DFT results

r²SCAN gives orthorhombic Rh₂Y₂La in #63 a resistivity × MFP, worst axis of 30.9 ×10⁻¹⁶ Ω m².
r²SCAN gives tetragonal MgBaSi in #129 a resistivity × MFP, worst axis of 274 ×10⁻¹⁶ Ω m².
r²SCAN predicts that monoclinic AlCu₂Se₂S in #9 has a resistivity × MFP, worst axis of 32.6 ×10⁻¹⁶ Ω m².
r²SCAN predicts that orthorhombic Ca₆GeSi₂ in #71 has a resistivity × MFP, worst axis of 158 ×10⁻¹⁶ Ω m² and a current spin polarisation P of 2 %.
r²SCAN predicts that monoclinic MoNbTi₃ in #12 has a resistivity × MFP, worst axis of 23.4 ×10⁻¹⁶ Ω m².
r²SCAN predicts that rhombohedral Cu₂Ir₇La₃ in #166 has a resistivity × MFP, worst axis of 29.8 ×10⁻¹⁶ Ω m².
r²SCAN predicts that tetragonal CoFeHf₄ in #97 has a resistivity × MFP, worst axis of 23.3 ×10⁻¹⁶ Ω m².
r²SCAN gives Nb2C in Pbcn a resistivity × MFP, worst axis of 27.8 ×10⁻¹⁶ Ω m².